Calculated properties

| crystal | symmetry | functional | result |
|---|---|---|---|
| rhombohedral Ti2Mo2Tc | R-3m | r²SCAN | total magnetic moment 0.00 μB/formula unit |
| trigonal Ca6Pb2Sn | P-3m1 | GGA-PBE | net magnetic moment 0.00 μB/formula unit |
| triclinic NiAl6TiO12 | P-1 | r²SCAN | magnetic moment per formula unit 0.00 μB |
| tetragonal Mg3Au2Ga4 | I4/mmm | GGA-PBE | total magnetic moment 0.00 μB/formula unit |